| formula | space group | system | theory | remark | result | observed |
|---|---|---|---|---|---|---|
| RbKCa2Sb2 | P4mm | - | r²SCAN+rVV10 | - | first moment of the normalized rubidium partial phonon density of states 61 cm^-1; first moment of the normalized potassium partial phonon density of states 77 cm^-1; first moment of the normalized calcium partial phonon density of states 170 cm^-1; first moment of the normalized antimony partial phonon density of states 88 cm^-1 | - |
| cubic SrCl2 | - | - | HSE06 | - | G_iso 14.3 GPa; isotropic Young's modulus 37.8 GPa; isotropic Poisson's ratio 0.323; C11 70.6 GPa; C12 18.1 GPa; C13 18.1 GPa | shear modulus = 14.41 GPa (fluorite, 298 K, Hill average of single-crystal constants, Brillouin scattering elastic constants), Poisson's ratio = 0.313 (fluorite, 300 K, Hill average of single-crystal constants, pulse ultrasonic elastic constants), C11 = 68 GPa (fluorite, single crystal, 300 K, ultrasonic), C12 = 16.4 GPa |
| Sb4(P2Se6)3 | P21/c, #14 | - | r²SCAN+rVV10 | - | average Bader charge of Sb 1.06 e; average Bader charge of P 0.40 e; average Bader charge of Se -0.37 e | - |
| RbNa2Cu3P2 | R-3m, #166 | - | r²SCAN shifted to the HSE06 gap | - | static refractive index n(0) 2.95; electronic contribution to the dielectric constant 8.68; refractive index at a wavelength of 589 nm 3.97; long-wavelength birefringence 0.443; Δn(589 nm) 1.392; photon energy hν at the 1 per micron onset of direct absorption 1.33 eV | - |
| NdZnAsO | P4/nmm, #129 | (100) surface plane, outermost layer NdZnAsO, subsurface NdZnAsO | r2SCAN | - | γ_surf 1.01 J m⁻² | - |
| Cs3Sb2I9 | P-3m1 | - | BLYP | - | enthalpy of formation -0.93 eV/atom | - |
| Bi2S3 | R-3m | - | r²SCAN+rVV10 | - | average Bader charge of Bi 1.32 e; average Bader charge of S -0.88 e | - |
| SrPr2Se4 | I-42d | - | r²SCAN+rVV10 | - | VB1–VB2 splitting 0.00 eV | - |
| R-3m Sb(0001) on R3m Sb2TeSe2(0001) | - | - | r²SCAN+rVV10 | - | shortest distance across the interface 3.78 Å; interface dipole potential step ΔV -0.116 eV | - |
| 4H-SiC | P63mc | Cl on C's site next to interstitial C | HSE06 | Cl_C–C_i(+1) has rearranged away from the named sites; shallow levels aren't counted | highest charge state in which the defect is stable 1 e | - |
| tin selenide (111) (Cmcm) with a hafnium oxide (110) (Pca21) overlayer | - | - | r²SCAN+rVV10 | - | ideal work of separation (W_sep) 1.47 J m⁻²; shortest distance across the interface 2.17 Å; interface dipole potential step ΔV -1.24 eV | - |
| a-Ge-Se-Sb (39 at.% Se and 11 at.% Sb, balance Ge) | - | - | r²SCAN+rVV10 | a learned potential made the glass | electronic dielectric constant 16.4; static dielectric constant κ 32.8 | - |
| HfNbCGe | P-3m1, #164 | - | r2SCAN | - | enthalpy of formation -0.78 eV/atom | - |
| CoZn5 | P-62m, #189 | - | r2SCAN | - | enthalpy of formation 0.02 eV/atom | - |
| Ba2CaTe3 | P-3m1, #164 | - | r²SCAN+rVV10 | - | energy above the convex hull 24 meV/atom; E_coh per atom 4.39 eV/atom; crystallographic density D_x 4.92 g cm⁻³; formation energy with SOC -2.020 eV/atom | - |
| Pt(NO3)2 | P21/c, #14 | at a temperature of 300 K | r²SCAN+rVV10 | - | v_median of heat-carrying phonons 2.2 km/s | - |
| Ca2CeO4 | Pbam, #55 | - | G0W0 with the Bethe-Salpeter equation (from r²SCAN) | estimated for the indirect exciton, with the direct one at 3.69 eV | calculated E_g^opt (G0W0+BSE) 3.56 eV | - |
| BiSb2S5 | C2/m | - | r²SCAN+rVV10 | - | crystallographic density D_x 4.90 g cm⁻³; energy relative to competing phases 57 meV/atom; E_coh per atom 3.22 eV/atom | - |
| a-Si0.6Zr0.4O1.45N0.36 on gallium nitride | - | - | r²SCAN with hybrid band edges | a learned potential made the glass | valence-band offset ΔE_v (barrier for holes) 0.404 eV | - |
| Zn2Ga3 | P-3m1, #164 | - | r2SCAN | - | worst-axis ρ_0λ 8.65 ×10⁻¹⁶ Ω m² | - |
| Ti4TaIr5 | P4/mmm, #123 | - | r2SCAN | - | 3d-projected local density of states at the Fermi level per eV per titanium atom 1.09; 5d-projected local density of states at the Fermi level per eV per tantalum atom 0.60; 5d-projected local density of states at the Fermi level per eV per iridium atom 0.32 | - |
| CsTbBeSe3 | Cmcm | - | r²SCAN+rVV10 | - | m_e*[100] 0.27 m_e; c-axis electron effective mass 1.3 m_e; m_e*[010] 1.3 m_e | - |
| ordered Cd0.5Zn0.5Te | Pna21, #33 | -2.4% uniaxial strain parallel to [001] | PET-OMat-S (machine-learned potential) | - | E(ε) − E(0) 3.678 meV/atom; applied uniaxial stress (σ > 0 for tension) -1.504 GPa | - |
| ordered Rb0.25K0.75H | I4/mmm, #139 | - | r2SCAN | - | principal EFG component V_zz at the Rb site 1.60 ×10²¹ V/m²; quadrupole asymmetry parameter for rubidium 0.00; Rb quadrupolar coupling constant C_Q (absolute value) 5.15 MHz; highest zero-field quadrupole resonance frequency of the Rb nuclei 2.58 MHz | - |
| chalcopyrite CdGeP2 | I-42d, #122 | - | r2SCAN | - | calculated direct band gap 1.23 eV | band gap = 1.8 eV (0 K) |
| Lu3Si5 on BAs(001) | - | - | r2SCAN | - | interfacial energy 0.28 J m⁻² | - |
| Y5BiS4 | C2/m, #12 | - | r2SCAN | - | absorptive part of the interband relative permittivity at 3 eV 5.5; absorptive part of the interband relative permittivity at 5 eV 5.3 | - |
| MgAl2SiN4 | I-42m, #121 | point defect Mg_Al, growth conditions most conducive to defect formation | r²SCAN with HSE06 band edges | further charges may be stable | formation energy at the VBM for charge state 0 1.99 eV; formation energy at the VBM for charge state -1 3.13 eV | - |
| YMg8Cu4 | I4/mmm, #139 | - | r2SCAN | - | 4d orbital population per Y atom (occupied states) 2.8; mean energy of the filled yttrium 4d states measured from the Fermi level -1.40 eV; 3d orbital population per Cu atom (occupied states) 9.8; mean energy of the filled copper 3d states measured from the Fermi level -3.06 eV | - |
| Mn2TaGa | P4/mmm, #123 | - | r2SCAN | - | ε_1 at 633 nm 9.7; imaginary part of the dielectric constant at a wavelength of 633 nm 21 | - |
| MgCu2-type BaPd2 | - | holes | r²SCAN+SOC | The undoped crystal's own electrons and holes change the coefficient by 10 μV/K or more up to 10²⁰ per cm³ at 300 K, up to 10²⁰ at 600 K and up to 10²¹ at 900 K, and the second set's often at heavier doping and lower temperature too. Those values, of which some even have their sign reversed, hang on the overlap, and on giving electrons and holes the same relaxation time. HSE06 gives these bands no gap | maximum power factor divided by relaxation time at 300 K 0.34 ×10¹⁰ W/(m K² s); maximum power factor divided by relaxation time at 600 K 1.2 ×10¹⁰ W/(m K² s); maximum power factor divided by relaxation time at 900 K 1.6 ×10¹⁰ W/(m K² s) | - |
| TlScSb2O8 | Cmmm, #65 | - | r2SCAN | - | VB1–VB2 splitting 0.27 eV | - |